Computed values

PBE predicts that Ru2 Sm5 (C2/c, no. 15) (remark: 4f moments left out) has a total magnetic moment of 0.00 μB/formula unit.
r2SCAN predicts that Co3 Ga2 Li1 (P4/mmm, no. 123) (remark: doubtful; another spin order may be lower) has a total magnetic moment of 2.01 μB/formula unit.
HSE06 gives cubic CoZrF6 (Fm-3m) (remark: other calculations of this phase find no net moment) a total magnetic moment of 3.00 μB/formula unit.
r²SCAN+rVV10 predicts that Sb5 Se1 (Imm2, no. 44) has a total magnetic moment of 0.00 μB/formula unit.
PBE predicts that Co9Pd (Amm2) has a total magnetic moment of 15.21 μB/formula unit.
r²SCAN+rVV10 gives In3 S3 Se1 (R3m, no. 160) a total magnetic moment of 0.00 μB/formula unit.
LDA gives Nb1 Re1 S2 Se2 (P3m1, no. 156) a total magnetic moment of 0.14 μB/formula unit.
r²SCAN+U+rVV10 gives I8 In2 Mn1 (C2/m, no. 12) a total magnetic moment of 0.00 μB/formula unit.
r2SCAN gives Ge1 Hf1 Mn1 (I4/mmm, no. 139) a total magnetic moment of 0.00 μB/formula unit.
HSE06 predicts that GdFeO3-type bismuth manganite has a total magnetic moment of 0.00 μB/formula unit.
r²SCAN+D4 gives Ge8 Se1 Te7 (R3m, no. 160) a total magnetic moment of 0.00 μB/formula unit.
AM05 predicts that Ni1 Pt2 (Cmcm, no. 63) has a total magnetic moment of 1.21 μB/formula unit.